First-principles data

[GGA-PBE] La2BiF2Cl in P4mm: volume of the conventional unit cell = 139.4 Å³, number of atoms in the cell = 6
[r2SCAN+rVV10] BeMn4Se2Te3 in Cm (remark: not the ground state): unit-cell volume (20 atoms) = 542.9 Å³, volume per atom = 27.15 Å³
[DFT-LDA] YTiRu2 in P4/mmm: cell volume (Z = 1) = 64.43 Å³
[Stillinger-Weber (force field)] ZnHg4Se2Te3 in Cm: volume of the unit cell = 602.7 Å³, number of formula units Z = 2, volume per atom = 30.14 Å³
[r2SCAN meta-GGA] TaPd8 in I4/mmm: cell volume V = 270.5 Å³, number of formula units Z = 2
[rVV10] Sb2O2S in P2_1/m: unit cell volume (Z = 2) = 212.3 Å³, volume per atom = 21.23 Å³
[PBE+D3(BJ)] Ga4Se3S in R3m: volume of the conventional unit cell (hexagonal axes) = 567.0 Å³, number of formula units Z = 3
[TM] ScPt2Ga in P63/mmc: conventional cell volume (Z = 2) = 134.9 Å³